## Mg1 Pd12 Ti3 in P4/mmm
r²SCAN results
bulk modulus: 177 GPa

## O3 Si1 Zn1 in R3c
PBEsol results
bulk modulus: 249 GPa
expt.: O3 Si1 Zn1 (high-pressure P21/c clinopyroxene): bulk modulus = 68 GPa (high-pressure phase, K0 referred to zero pressure)

## rock salt RbI
r2SCAN+rVV10 results
bulk modulus: 13 GPa
expt.: bulk modulus = 10.77 GPa (rock salt, single crystal, 300 K, adiabatic, ultrasonic pulse)

## Cd11 Sr1 in I41/amd
r²SCAN results
bulk modulus: 55 GPa

## CeReB4 in Pbam
r²SCAN results
bulk modulus: 241 GPa

## AgCu4Sn in F-43m
r²SCAN results
bulk modulus: 124 GPa

## Bi1 Ga1 Sr2 Te5 in Cmc21
r2SCAN+rVV10 results
bulk modulus: 36 GPa

## Hg1 Mg1 Te4 Zn2 in P3m1
PET-OMat-S (machine-learned potential) results
bulk modulus: 37 GPa

## Hf3Fe2Ru in P4/mmm
r²SCAN results
bulk modulus: 174 GPa

## Y2NBi in P4/nmm
MACE-MPA-0 (machine-learned potential) results
bulk modulus: 78 GPa

## Co1 Fe3 in P4/mmm
r²SCAN results
bulk modulus: 199 GPa

## AuInS in P21/c
r²SCAN results
bulk modulus: 57 GPa

## K1 O12 P4 Pr1 in C2/c
r²SCAN results
bulk modulus: 30 GPa

## MgMoPt6 in P4/mmm
r²SCAN results
bulk modulus: 239 GPa

## NbW3 in Fm-3m
r²SCAN results
bulk modulus: 284 GPa

## ZnTa2O6 in P42/mnm
SevenNet-0 (machine-learned potential) results
bulk modulus: 182 GPa

## Au1 C2 Ge1 W4 in P-6m2
SevenNet-0 (machine-learned potential) results
bulk modulus: 211 GPa

## Ca2 Ga4 Pd3 Pt1 in P-4m2
r²SCAN results
bulk modulus: 98 GPa

## Ir2 Ni1 Si1 in I4/mcm
r²SCAN results
bulk modulus: 276 GPa

## Ir2 Pt4 W1 in C2/m
r²SCAN results
bulk modulus: 306 GPa

## Co1 Rh1 W2 in P4/mmm
SevenNet-l3i5 (machine-learned potential) results
bulk modulus: 329 GPa

## Mn12 Th1 in I-4m2
r²SCAN results
bulk modulus: 68 GPa

## Ba2 F10 Mg3 in C2/m
r²SCAN results
bulk modulus: 77 GPa

## F1 Na1 O4 P1 Y1 in C2/m
r²SCAN results
bulk modulus: 114 GPa

## W3Pt2Ni in P4/mmm
PET-OMat-S (machine-learned potential) results
bulk modulus: 269 GPa

## Ge1 Si2 Ti5 in I4/mcm
r²SCAN results
bulk modulus: 138 GPa

## Al3 Au1 Sn2 Y3 in P-62m
r²SCAN results
bulk modulus: 79 GPa

## Cr1 Cs3 Fe1 K1 O8 in P3m1
r2SCAN+U results
bulk modulus: 26 GPa

## Ge1 Ir4 Si3 Y2 in P-4m2
r²SCAN results
bulk modulus: 190 GPa

## Cd3 Hg2 S4 Se1 in I-4m2
MACE-MPA-0 (machine-learned potential) results
bulk modulus: 47 GPa

## C1 Cl5 Pr3 in C2/c
r2SCAN+rVV10 results
bulk modulus: 39 GPa

## Ir2 Y4 Zn1 in R-3m
r²SCAN results
bulk modulus: 94 GPa